First-principles data

Formula	Symmetry	Method	Conventional cell volume (6 atoms) [Å³]
PbAl₂Mn₂Ge	P4mm	LDA	94.23